Simulation summary

compound; space group; functional; result
CaLaNi; Cmcm; r²SCAN; "unit cell volume 353.9 Å³; number of atoms in the cell 12; volume per atom 29.49 Å³"
ordered Mg₀.₅Zn₀.₅Ga₃; P4/mmm; r²SCAN; "unit cell volume 139.0 Å³; number of atoms in the cell 8"
Ti₂PbBaO₆; Cm; r²SCAN; unit cell volume (20 atoms) 255.5 Å³
RuMn; Pm3̄m; r2SCAN+rVV10; "unit cell volume 26.56 Å³; number of formula units Z 1"